Computed values

tetragonal CuH2 in P42/mnm, no. 136 / DFT (LDA) / volume of the conventional unit cell (6 atoms): 41.54 Å³
monoclinic GeH2·NH3·H2O in P21, no. 4 / r2SCAN+rVV10 / unit cell volume (20 atoms): 191.6 Å³
rhombohedral Hg5Sn3Se8 in R-3m, no. 166 / PET-OMat-S (machine-learned potential) / volume of the conventional unit cell (hexagonal axes, 48 atoms): 1227 Å³ / volume per atom: 25.56 Å³
orthorhombic MgIr3 in Imm2, no. 44 / DFT-r2SCAN / volume of the unit cell: 115.1 Å³ / number of formula units Z: 2 / volume per atom: 14.39 Å³
orthorhombic PtNiGe2 in Pmn21, no. 31 / PET-OMat-S (machine-learned potential) / cell volume V: 123.8 Å³ / number of atoms in the cell: 8
tetragonal BaCu2O3 in I41/amd, no. 141 / r2SCAN+U / unit cell volume (Z = 4): 345.4 Å³
tetragonal Au4Cd in I4/m, no. 87 / DFT-r2SCAN / cell volume (Z = 2): 179.4 Å³
Mg4Zn2S4TeSe in Cm / DFT-r2SCAN / cell volume V (24 atoms): 567.8 Å³
rhombohedral Au3NiSn3 in R-3, no. 148 / DFT-PBEsol / unit cell volume (hexagonal axes): 826.8 Å³ / number of atoms in the cell: 42 / volume per atom: 19.69 Å³
trigonal ordered In0.5Ga0.5Te in P-3m1, no. 164 / PBEsol+D3 / cell volume (8 atoms): 250.9 Å³
tetragonal CdZrN2 in I41/amd, no. 141 / WC / volume of the unit cell (Z = 4): 204.6 Å³
rhombohedral VNbC2 in R-3m, no. 166 / DFT-PBE / unit cell volume (hexagonal axes, 12 atoms): 121.9 Å³
tetragonal Fe3Pt2 in I4/mmm, no. 139 / DFT-r2SCAN / conventional cell volume (10 atoms): 136.4 Å³
orthorhombic TiWO4 in Cmmm, no. 65 / DFT-PBE / cell volume (12 atoms): 132.5 Å³ / volume per atom: 11.04 Å³
triclinic CaZn3Bi2N6 in P1, no. 1 / DFT-r2SCAN / unit cell volume: 177.0 Å³ / number of formula units Z: 1 / volume per atom: 14.75 Å³
Sr2MgO2Cl2 in I4/mmm / DFT-r2SCAN / cell volume V (14 atoms): 251.7 Å³
NaAg2PSe4 in I-42m / r2SCAN+rVV10 / volume of the unit cell: 397.4 Å³ / number of atoms in the cell: 16 / volume per atom: 24.84 Å³
monoclinic Co10AsO16 in P2/m, no. 10 / r2SCAN+U / unit cell volume: 264.3 Å³ / number of atoms in the cell: 27 / volume per atom: 9.790 Å³
ErFeZn2 in C2 / DFT-r2SCAN / unit cell volume: 1201 Å³ / number of formula units Z: 18 / volume per atom: 16.68 Å³
rhombohedral RbO3Cl in R3m, no. 160 / MACE-MPA-0 (machine-learned potential) (remark: doubtful: it relaxed to a cell whose proportions differ from the given one's by over 8%) / unit-cell volume (hexagonal axes): 298.8 Å³ / number of atoms in the cell: 15
TlMo2N4 in I-4 / DFT-r2SCAN / cell volume V (14 atoms): 292.6 Å³
cubic RbNbF6 in Fm-3m, no. 225 / DFT-HSE06 / cell volume V: 850.6 Å³ / number of formula units Z: 4
cubic UNi4Al in F-43m, no. 216 / DFT-r2SCAN / unit cell volume (24 atoms): 316.7 Å³
B20 NiSi in P213, no. 198 / PET-OMAD-S (machine-learned potential) / volume of the unit cell (Z = 4): 89.32 Å³
rhombohedral Sc8P3NSe3 in R-3m, no. 166 / DFT-r2SCAN / volume of the unit cell (hexagonal axes, Z = 3): 887.4 Å³ / volume per atom: 19.72 Å³
orthorhombic GaSbSeTe2 in Imm2, no. 44 / DFT-PBE / unit cell volume: 566.7 Å³ / number of atoms in the cell: 20 / volume per atom: 28.34 Å³
Pt5AlSb in P4/mmm / DFT-r2SCAN / unit cell volume: 114.5 Å³ / number of formula units Z: 1
HfZr4N4 in I4/m / r2SCAN+rVV10 / cell volume (18 atoms): 238.5 Å³
orthorhombic SeO2 in Pmc21, no. 26 / rev-vdW-DF2 (remark: doubtful: it relaxed to a cell whose proportions differ from the given one's by over 8%) / volume of the unit cell: 170.8 Å³ / number of atoms in the cell: 12
triclinic TaNbMoS5Se in P1, no. 1 / HSE06+D3(BJ) / unit cell volume (9 atoms): 160.3 Å³ / volume per atom: 17.81 Å³
trigonal Hg2ZnS3 in P-3m1, no. 164 / PET-OMAD-S (machine-learned potential) / cell volume (6 atoms): 112.2 Å³ / volume per atom: 18.70 Å³
rock-salt ScN in Fm-3m / revTPSS / conventional cell volume (8 atoms): 91.94 Å³